Calculated properties

formula & symmetry & theory & remark & result \\
\hline
K$_2$Au$_2$TeSe & Pmmn, orthorhombic & GGA-PBE & - & unit cell volume 368.5 Å³; number of formula units Z 2 \\
Au$_3$PSSe$_3$ & Cm, monoclinic & PET-OMat-S (machine-learned potential) & - & conventional cell volume 401.5 Å³; number of atoms in the cell 16; volume per atom 25.09 Å³ \\
Ni$_3$Sn & Pmmn, orthorhombic & r²SCAN & - & unit-cell volume 100.5 Å³; number of atoms in the cell 8 \\
NaKSe & P4/nmm & r²SCAN & - & unit-cell volume (6 atoms) 183.0 Å³ \\
HfMo$_3$Ga$_2$C$_2$ & P3m1, trigonal & SevenNet-l3i5 (machine-learned potential) & - & unit cell volume 114.0 Å³; number of atoms in the cell 8 \\
MgZnO2 & P3m1 & r²SCAN & - & unit cell volume 47.23 Å³; number of formula units Z 1 \\
TaNb$_2$P$_3$ & Immm, orthorhombic & r²SCAN & - & cell volume (Z = 2) 195.1 Å³; volume per atom 16.26 Å³ \\
PbInGaO$_4$ & Imma, orthorhombic & MACE-MPA-0+D3(BJ) (machine-learned potential) & - & conventional cell volume 390.6 Å³; number of formula units Z 4 \\
CdZn4O5 & Cmc21 & r²SCAN & - & unit cell volume 504.0 Å³; number of formula units Z 4 \\
TaS$_4$ & P4/mcc, tetragonal & r²SCAN & - & cell volume (10 atoms) 187.7 Å³ \\
Ti6C5O & C2/m & GGA-PBEsol & - & conventional cell volume (24 atoms) 236.3 Å³; volume per atom 9.844 Å³ \\
SrMnPb$_2$ & P4/nmm, tetragonal & GGA-PBE & - & unit cell volume 248.0 Å³; number of formula units Z 2; volume per atom 31.00 Å³ \\
Al$_2$In$_6$P$_2$Sb$_5$As & Cm, monoclinic & r²SCAN & - & unit cell volume (32 atoms) 968.7 Å³; volume per atom 30.27 Å³ \\
Ni$_2$CuAl$_2$ & P3m1, trigonal & MACE-MPA-0 (machine-learned potential) & - & conventional cell volume (Z = 1) 67.83 Å³ \\
InGa$_4$AlSb$_6$ & P3m1, trigonal & r²SCAN+D3(BJ)+SOC & - & unit cell volume 354.2 Å³; number of atoms in the cell 12; volume per atom 29.52 Å³ \\
C15 MgZn2 & Fd-3m & PET-MAD-S 1.6 (machine-learned potential) & - & volume of the unit cell 383.5 Å³; number of atoms in the cell 24; volume per atom 15.98 Å³ \\
Sc$_2$Pt$_2$BiSb & P$\bar{4}$m2, tetragonal & PET-OMAD-S (machine-learned potential) & - & unit cell volume (6 atoms) 129.5 Å³; volume per atom 21.59 Å³ \\
K$_2$ReCl$_2$F$_4$ & R$\bar{3}$, rhombohedral & r²SCAN & - & unit cell volume (hexagonal axes) 1605 Å³; number of atoms in the cell 81 \\
HfAgGe & P$\bar{6}$m2, hexagonal & SevenNet-0 (machine-learned potential) & doubtful: it relaxed to a cell whose proportions differ from the given one's by over 8% & cell volume V 54.37 Å³; number of formula units Z 1; volume per atom 18.12 Å³ \\
Hg$_8$Zn$_4$Se$_6$TeS$_5$ & Cm, monoclinic & r²SCAN & - & unit cell volume 1258 Å³; number of formula units Z 2 \\
Bi$_2$CdS$_4$ & C2/m, monoclinic & HSE & - & unit cell volume (28 atoms) 713.4 Å³ \\
spinel cadmium indium oxide & Fd$\bar{3}$m, cubic & LDA & - & unit cell volume (56 atoms) 763.2 Å³ \\
CaMg$_2$Bi$_2$ & P$\bar{3}$m1, trigonal & PBEsol+D3(BJ) & - & unit cell volume (Z = 1) 140.2 Å³ \\
Ta & Im-3m & GGA-PBEsol & - & cell volume (2 atoms) 35.39 Å³ \\